| crystal | space group | functional | result |
|---|---|---|---|
| Mn2LaBaO6 | P4/mmm, no. 123 | r2SCAN | density 6.75 g/cm3; decomposition energy ΔEd (compound minus competing phases) 13 meV per atom; cohesive energy (E_coh) 5.75 eV atom⁻¹; N(EF) 0.10 per eV per atom |
| Bi3LaO4S2 | Pc, no. 7 | r2SCAN | density 8.01 g/cm3; cohesive energy (E_coh) 4.45 eV atom⁻¹ |
| NiHo2BaO5 | Immm, no. 71 | r2SCAN | density 8.32 g/cm3; decomposition energy ΔEd (compound minus competing phases) 9 meV per atom |
| Y2NbN3 | Immm | r2SCAN | density 6.67 g/cm3; decomposition energy ΔEd (compound minus competing phases) 114 meV per atom; cohesive energy (E_coh) 6.48 eV atom⁻¹; N(EF) 0.37 per eV per atom |
| Ag2CuNbSe4 | I-4 | vdW-DF-cx | density 5.87 g/cm3; decomposition energy ΔEd (compound minus competing phases) 169 meV per atom |
| Cd2MgCa | Fm-3m, no. 225 | r2SCAN | density 5.02 g/cm3; decomposition energy ΔEd (compound minus competing phases) 5 meV per atom; cohesive energy (E_coh) 1.76 eV atom⁻¹; N(EF) 0.52 per eV per atom |
| ZnCdLi | P3m1, no. 156 | r2SCAN | density 6.10 g/cm3; decomposition energy ΔEd (compound minus competing phases) 67 meV per atom; cohesive energy (E_coh) 1.52 eV atom⁻¹; N(EF) 0.28 per eV per atom |
| CdCaSi | Pnma, no. 62 | r2SCAN+rVV10 | density 4.51 g/cm3; cohesive energy (E_coh) 3.23 eV atom⁻¹; N(EF) 0.111 per eV per atom |